Simulation summary

[r2SCAN with spin–orbit coupling] antiferroelectric sodium cyanide, hole transport: Seebeck coefficient at 900 K (doping 1e+18 per cm³) = 822 μV/K, Seebeck coefficient at 900 K (doping 1e+19 per cm³) = 624 μV/K, Seebeck coefficient at 900 K (doping 1e+20 per cm³) = 426 μV/K, Seebeck coefficient at 900 K (doping 1e+21 per cm³) = 232 μV/K
[HSE06 with spin–orbit coupling] Ag2SO4 (disilver sulfate) [I-42m, tetragonal], n-type carriers: Seebeck coefficient at 900 K (doping 1e+18 per cm³) = -550 μV/K, Seebeck coefficient at 900 K (doping 1e+19 per cm³) = -353 μV/K, Seebeck coefficient at 900 K (doping 1e+20 per cm³) = -169 μV/K
[r2SCAN with spin–orbit coupling] ScInSe3 [Cmc21, orthorhombic], hole transport (remark: The undoped crystal's own electrons and holes change the coefficient by 10 μV/K or more up to 10¹⁹ per cm³ at 900 K, and the second set's often at heavier doping and lower temperature too. Those values hang on the gap, and on giving electrons and holes the same relaxation time. r2SCAN usually makes a gap too narrow. HSE06 gives these bands a gap of 1.29 eV): Seebeck coefficient at 900 K (doping 1e+18 per cm³) = 195 μV/K, Seebeck coefficient at 900 K (doping 1e+19 per cm³) = 419 μV/K, Seebeck coefficient at 900 K (doping 1e+20 per cm³) = 240 μV/K, Seebeck coefficient at 900 K (doping 1e+21 per cm³) = 96 μV/K
[r2SCAN with spin–orbit coupling] CaSc2S4 [Pnma, orthorhombic], hole transport: Seebeck coefficient at 900 K (doping 1e+18 per cm³) = 656 μV/K, Seebeck coefficient at 900 K (doping 1e+19 per cm³) = 458 μV/K, Seebeck coefficient at 900 K (doping 1e+20 per cm³) = 266 μV/K, Seebeck coefficient at 900 K (doping 1e+21 per cm³) = 117 μV/K